Computed values

LAK run on Hf2CN4 in P-3m1 (remark: doubtful: it includes the strain energy of another functional's geometry) finished: formation energy = -1.37 eV per atom
r2SCAN+rVV10 run on ZnGaAsS in Pmm2 finished: formation energy = -0.67 eV per atom
r2SCAN+rVV10 run on SrCa8As6 in R-3 finished: formation energy = -1.37 eV per atom
rev-vdW-DF2 run on LaAg3Al in Cm (remark: doubtful: it includes the strain energy of another functional's geometry) finished: formation energy = -0.24 eV per atom
HSE06 run on KIF2 in P63/mmc finished: formation energy = -1.94 eV per atom
GAM run on B6PAs3Sb2 in P3m1 finished: formation energy = 0.26 eV per atom
r2SCAN+rVV10 run on cadmium zinc chloride CdZn2Cl6 in C2/c finished: formation energy = -1.38 eV per atom
HSE06 run on LaYGaSi in F-43m finished: formation energy = -0.55 eV per atom
r²SCAN run on MnP-type tungsten monophosphide in Pnma finished: formation energy = -0.39 eV per atom
r2SCAN+rVV10 run on magnesium cadmium iodide MgCd2I6 in C2/m finished: formation energy = -0.88 eV per atom
r²SCAN run on K4Mg3H10 in I4/mmm finished: formation energy = -0.36 eV per atom
PBEsol run on Ru-Ga-Al compound RuGa2Al6 in P-62m finished: formation energy = -0.22 eV per atom
r2SCAN+rVV10 run on RbKRuBr6 in C2 finished: formation energy = -1.03 eV per atom
r²SCAN run on MgCo4Zn3 in P4/mmm finished: formation energy = 0.06 eV per atom
r²SCAN run on LaYO3 in P21/m finished: formation energy = -3.68 eV per atom
r²SCAN run on Rb2KHfOF5 in I4mm finished: formation energy = -3.36 eV per atom